DFT results

SmMnSe2O6Cl in P-1 was studied in r2SCAN+U, where its Sm RMS displacement per axis at 298 K equals 0.085 angstrom, its Mn RMS displacement per axis at 298 K equals 0.105 angstrom, its Se RMS displacement per axis at 298 K equals 0.093 angstrom, its Cl RMS displacement per axis at 298 K equals 0.116 angstrom and its O RMS displacement per axis at 298 K equals 0.115 angstrom.
Holes in Sr3Li4Sb4 in Immm was studied in r2SCAN+SOC (remark: The undoped crystal's own electrons and holes change the coefficient by 10 μV/K or more up to 10²⁰ per cm³ at 300 K, up to 10²¹ at 600 K and up to 10²¹ at 900 K, and the second set's often at heavier doping and lower temperature too. Those values, of which some even have their sign reversed, hang on the overlap, and on giving electrons and holes the same relaxation time. r2SCAN can close a real gap. HSE06 gives these bands no gap), where its absolute Seebeck coefficient S(T = 300 K) at doping level N = 1e+18 cm⁻³ equals -3 μV/K, its absolute Seebeck coefficient S(T = 300 K) at doping level N = 1e+19 cm⁻³ equals -3 μV/K, its absolute Seebeck coefficient S(T = 300 K) at doping level N = 1e+20 cm⁻³ equals 0 μV/K and its absolute Seebeck coefficient S(T = 300 K) at doping level N = 1e+21 cm⁻³ equals 23 μV/K.
Within DFT (r2SCAN), TaMgF6 in P-1 is found to have an energy above the convex hull of 72 meV atom⁻¹, a cohesive energy of 5.35 eV/atom, a density of 4.75 g/cc and an E_form (SOC) of -3.477 eV/atom.
Ba3InB3O9 in R-3 was studied in DFT (r2SCAN), where its Froehlich coupling parameter of the electron polaron equals 2.97, its Eb (electron polaron) equals 156 meV, its m*_pol (electron) equals 1.2 m_e and its average LO phonon energy equals 50 meV.
ZrMnSr2O6 in Fm-3m was studied in r2SCAN+U, where its energy above the convex hull equals 0.0 meV atom⁻¹ and its density equals 5.58 g/cc.
GaGe2SbTe6 in P1 was studied in r2SCAN+rVV10, where its bulk modulus K equals 25 GPa.
Within HSE06+SOC, holes in TaBaO2N in P4/mmm is found to have an absolute Seebeck coefficient S(T = 900 K) at doping level N = 1e+18 cm⁻³ of 755 μV/K, an absolute Seebeck coefficient S(T = 900 K) at doping level N = 1e+19 cm⁻³ of 558 μV/K, an absolute Seebeck coefficient S(T = 900 K) at doping level N = 1e+20 cm⁻³ of 368 μV/K and an absolute Seebeck coefficient S(T = 900 K) at doping level N = 1e+21 cm⁻³ of 208 μV/K.
Within DFT (r2SCAN), PtRh5Ni6 in Immm is found to have a Drude plasma energy ħΩ_p of 5.93 eV, a root-mean-square Fermi velocity of 4.08 ×10⁵ m/s, a product of electrical resistivity ρ and carrier mean free path λ of 6.88 ×10⁻¹⁶ Ω m², a ħω_p,min of 5.84 eV, a largest principal plasma frequency of 6.02 eV and a resistivity–mean free path product along the best axis of 6.71 ×10⁻¹⁶ Ω m².